DFT results

According to DD-RSH-CAM, a vacant O site (Va_O) in tetragonal CdO5Zn4 in I-4m2 (Wyckoff 4f, x = 0, y = 0.5, z = 0.06) (remark: further charges may be stable) has a (2+/1+) double donor level above the valence band of 1.78 eV, a (2+/1+) double donor level below the conduction band of 1.12 eV, a (1+/0) donor level above the valence band of 1.80 eV and a (1+/0) donor level below the conduction band of 1.11 eV. According to r2SCAN meta-GGA, the (210) facet of cubic Cu7Zn16Zr6 in Fm-3m has a surface energy σ of 1.8 J/m2. According to r2SCAN meta-GGA, hexagonal AgBaZn in P63/mmc has a Re(ε) at 633 nm of -12 and an optical dielectric constant (imaginary part, 633 nm) of 10. According to r2SCAN meta-GGA, the (001) facet of orthorhombic BaIn2Ir in Cmcm (In-terminated, with BaIr beneath) has an E_vac − E_F of 3.6 eV. At the r2SCAN meta-GGA level, orthorhombic Al2La8Mg in Immm shows an unscreened intraband plasma energy of 2.40 eV, a minimum unscreened ħω_p over polarizations of 2.32 eV, a ħω of the lowest plasmon of 10.91 eV, a plasmonic FOM (−Re ε/Im ε) at 633 nm of 0.49, a solar absorptance at zero transmittance of 33 % and a daylight transmittance of a 10 nm film of 21 %. At the r2SCAN+rVV10 with HSE06 band edges level, the 2D heterostructure BiI3/MoSe2 shows a conduction-band offset (BiI3 minus MoSe2) of -0.824 eV. At the r2SCAN meta-GGA level, tetragonal AuLa5Ni2 in I4/mcm shows a bulk modulus B_0 of 50 GPa. At the r2SCAN meta-GGA level, the (001) facet of monoclinic Mn3O13P3 in P21/m (terminated by half a layer of O, with O, P, MnO2, OP, 3 O, O, 2 Mn, O, 3 O, OP, MnO2, P, O, 2 O, O, 2 O, Mn, P, P, Mn, 2 O, O, 2 O, O, P, MnO2, OP, 3 O, O, 2 Mn, O, 3 O, OP, MnO2, P, O, 2 O and O beneath) shows an E_vac − E_F of 8.5 eV. According to r2SCAN meta-GGA, hexagonal MgNi6Sn in P-6m2 has an intraband plasma frequency of 2.53 eV, a square root of the mean-square Fermi velocity of 2.06 ×10⁵ m/s, a ρ·λ of 17.7 ×10⁻¹⁶ Ω m², a ħω_p,min of 1.93 eV, a maximum plasma frequency of 3.44 eV and a resistivity–mean free path product along the best axis of 10.2 ×10⁻¹⁶ Ω m². According to MACE-MPA-0+D3(BJ) (machine-learned potential), rhombohedral InPTeZn in R3m (in the unit cell of ZnInPSe) has a Hill-averaged shear modulus G_H of 16.48 GPa, an aggregate Young's modulus Y (VRH) of 46.72 GPa, a C11 of 129.8 GPa, a C12 of 86.45 GPa, a C13 of 67.77 GPa and a C33 of 146.8 GPa. According to PBE0, the vacancy–vacancy complex (Va_Mg–Va_Mg) in rock-salt MgO has an E_bind (positive means attraction) for (Va_Mg–Va_Mg)′′ formed from Va_Mg′ + Va_Mg′ of 0.58 eV and an E_bind (positive means attraction) for (Va_Mg–Va_Mg)′′′ formed from Va_Mg′′ + Va_Mg′ of -0.40 eV. According to r2SCAN meta-GGA, cubic AlFeHfRh in F-43m has an average vibrational frequency of the hafnium atoms of 145 1/cm, an average vibrational frequency of the iron atoms of 221 1/cm, an average vibrational frequency of the rhodium atoms of 183 1/cm and an average vibrational frequency of the aluminum atoms of 291 1/cm. At the HSE06 hybrid DFT level, LaOSe in Cmce shows a clamped-ion dielectric permittivity ε(∞) of 6.16, an optical index n of 2.48, a birefringence of 0.470, a sub-gap reflectivity R of 0.181 and an electronic polarizability of 9.51 Å³ per formula unit. According to r2SCAN with HSE06 band edges, a vacant Ca site (Va_Ca) in triclinic Ca5Ge3O11 in P-1 (2i site at (0.0, 0.03, 0.24)) has a (1−/2−) double acceptor level above the valence band of 2.01 eV and a (1−/2−) double acceptor level below the conduction band of 3.18 eV. According to r2SCAN meta-GGA, Ca2Rh3GaGe4 in P-4m2 has a number of 4d electrons per rhodium atom in filled states of 8.5, a barycentre of the filled part of the Rh 4d band referenced to the Fermi energy of -2.69 eV, a number of 4s electrons per gallium atom in filled states of 1.1, a barycentre of the filled part of the Ga 4s band referenced to the Fermi energy of -7.29 eV, a number of 4p electrons per gallium atom in filled states of 2.3 and a barycentre of the filled part of the Ga 4p band referenced to the Fermi energy of -4.31 eV. According to r2SCAN+rVV10 and r2SCAN, tetragonal Ba2GeS10Sb4 in P42/mbc has a mean longitudinal optical phonon energy of 26 meV. At the r2SCAN+SOC level, hexagonal AuBi in P63/mmc shows a calculated E_g of 0.0 eV. According to r2SCAN+U, rhombohedral FeNa3O12S3 in R-3 has a pressure derivative of the band gap of 21.6 meV/GPa, a calculated bandgap volume deformation potential α_V of -0.97 eV, a calculated V(∂E_g^dir/∂V) of -0.97 eV, a logarithmic volume derivative of the magnetic moment of 0.00 and a bulk modulus of 44.8 GPa. According to SOGGA, the (100) facet of tetragonal BiOS in I4/mmm (t_film = 7.8 Å) has a surface electron affinity χ of 3.6 eV. According to DFT-LDA, tetragonal At2Cs2ORb2 in I4/mmm (remark: doubtful: it includes the strain energy of another functional's geometry) has a heat of formation of -1.4 eV/atom. According to HSE06 + spin-orbit coupling, holes in the valence band of monoclinic In3S6Sb in P21/m has a thermoelectric power at 900 K and a carrier density of 1e+18 cm⁻³ of 746 μV K⁻¹, a thermoelectric power at 900 K and a carrier density of 1e+19 cm⁻³ of 547 μV K⁻¹, a thermoelectric power at 900 K and a carrier density of 1e+20 cm⁻³ of 350 μV K⁻¹ and a thermoelectric power at 900 K and a carrier density of 1e+21 cm⁻³ of 158 μV K⁻¹. At the revPBE+D3 level, rhombohedral Ca2N in R-3m shows a C33 of 64.3 GPa, a C44 of 5.0 GPa and a C66 of 38.1 GPa. According to r2SCAN + spin-orbit coupling, electrons in TaTc in Pm-3m (remark: The undoped crystal's own electrons and holes change the coefficient by 10 μV/K or more up to 10²¹ per cm³ at 300 K, up to 10²¹ at 600 K and up to 10²¹ at 900 K, and the second set's often at heavier doping and lower temperature too. Those values, of which some even have their sign reversed, hang on the overlap, and on giving electrons and holes the same relaxation time. HSE06 gives these bands no gap) has a thermoelectric power at 600 K and a carrier density of 1e+18 cm⁻³ of 6 μV K⁻¹, a thermoelectric power at 600 K and a carrier density of 1e+19 cm⁻³ of 6 μV K⁻¹, a thermoelectric power at 600 K and a carrier density of 1e+20 cm⁻³ of 6 μV K⁻¹ and a thermoelectric power at 600 K and a carrier density of 1e+21 cm⁻³ of 5 μV K⁻¹. At the HSE06+D3(BJ) level, gamma-O2Se in Pmc21 shows a calculated E_g of 5.3 eV.